crystal; symmetry; theory; remark; result
B19 MoRh; No. 51; r2SCAN meta-GGA; -; "rms displacement along one axis at 298 K (Mo) 0.059 Å; rms displacement along one axis at 298 K (Rh) 0.055 Å"
trigonal Mg2CdO3; No. 164; r2SCAN meta-GGA; -; "rms displacement along one axis at 298 K (Mg) 0.069 Å; rms displacement along one axis at 298 K (Cd) 0.068 Å; rms displacement along one axis at 298 K (O) 0.071 Å"
monoclinic MgAl(HPO4)(PO4)·2H2O; No. 4; r2SCAN meta-GGA; -; "rms displacement along one axis at 298 K (Mg) 0.089 Å; rms displacement along one axis at 298 K (Al) 0.082 Å; rms displacement along one axis at 298 K (H) 0.182 Å; rms displacement along one axis at 298 K (P) 0.079 Å; rms displacement along one axis at 298 K (O) 0.111 Å"
Fe2Sn(PO4)3; R-3c; r2SCAN+U; Force constants that were fitted to randomly displaced supercells do give a clearly imaginary mode, which these waves may have missed; "rms displacement along one axis at 298 K (Fe) 0.075 Å; rms displacement along one axis at 298 K (Sn) 0.086 Å; rms displacement along one axis at 298 K (P) 0.071 Å; rms displacement along one axis at 298 K (O) 0.108 Å"